r²SCAN predicts that LaMn₂SiN in #63 has an isochoric heat capacity (50 K) of 20.5 J/(mol K), an isochoric heat capacity (100 K) of 58.0 J/(mol K), an isochoric heat capacity (200 K) of 95.5 J/(mol K), an isochoric heat capacity (298 K) of 109.0 J/(mol K), an isochoric heat capacity (600 K) of 120.5 J/(mol K) and an isochoric heat capacity (1000 K) of 123.0 J/(mol K).